DFT results

## CsCdIBr2 [No. 11]
r²SCAN+rVV10 results
energy separation between the two highest valence bands: 0.00 eV